First-principles data

According to SevenNet-0 (machine-learned potential), orthorhombic ScGa₃InN₅ (Imm2) has a volume of 11.0 Å³ per atom.
At the r²SCAN+rVV10 with HSE06 band edges level, a vanadium self-interstitial in orthorhombic V₂O₅ (Pmmn) (remark: further charges may be stable) shows a zero phonon line (electron capture at charge +4) of 1.89 eV, a relaxation energy (electron capture at charge +4) of 0.45 eV, a mean phonon energy (electron capture at charge +4) of 73 meV, a lower bound on the Huang Rhys factor (electron capture at charge +4) of 6.2, a classical barrier to nonradiative capture (electron capture at charge +4) of 1.14 eV and an emission peak if radiative (electron capture at charge +4) of 1.44 eV.